Calculated properties

orthorhombic Nb₂N (niobium nitride) (space group No. 58) / r2SCAN / ρ(300 K): 21.8 μΩ·cm [observed: Nb2N (phase not stated): resistivity 142 μΩ cm (293 K)]
amorphous GeO₂-doped HfO₂ (5 mol% GeO₂) / r²SCAN+rVV10 (remark: a learned potential made the glass; this method failed its lab check; its conductivities tend to be low) / AF thermal conductivity at 100 K: 0.407 W/m·K / AF thermal conductivity at 150 K: 0.561 W/m·K / AF thermal conductivity at 200 K: 0.680 W/m·K / AF thermal conductivity at 250 K: 0.768 W/m·K / AF thermal conductivity at 400 K: 0.911 W/m·K / AF thermal conductivity at 500 K: 0.956 W/m·K
Mg2Ag3Ga2 (space group Immm) / r2SCAN / ε_2 at 0.5 eV excluding the intraband (Drude) term: 77 / ε_2 at 0.75 eV excluding the intraband (Drude) term: 66 / ε_2 at 1 eV excluding the intraband (Drude) term: 54 / ε_2 at 1.25 eV excluding the intraband (Drude) term: 29 / ε_2 at 1.5 eV excluding the intraband (Drude) term: 22 / ε_2 at 2 eV excluding the intraband (Drude) term: 16
Cs3Fe2Cl9 (space group P-3m1) / r²SCAN+U+rVV10 / distance to the convex hull: 29 meV per atom / density ρ: 3.58 g/cc
Ta7Ni6 (space group R-3m) / PBEsol / computed E_g: 0.00 eV
orthorhombic As1 B1 In1 P1 (space group No. 25) / PBEsol / S-wave velocity of the polycrystalline material: 2.827 km s⁻¹ / Debye temperature derived from elastic moduli: 354.1 K
rhombohedral CaUO₄ (calcium uranium oxide) (space group No. 166) / r2SCAN / Froehlich coupling parameter of the electron polaron: 3.88 / electron polaron stabilization energy: 296 meV / hole Fröhlich parameter α_h: 2.51 / h⁺ polaron binding energy: 185 meV / h⁺ polaron eff. mass: 3.5 m_0
Zr₅Ge₃/InGaP₂ (001) Schottky contact / r²SCAN with HSE06 band edges (remark: this method failed its lab check) / n-type Schottky barrier height: 0.79 eV / p-type Schottky barrier height: 0.95 eV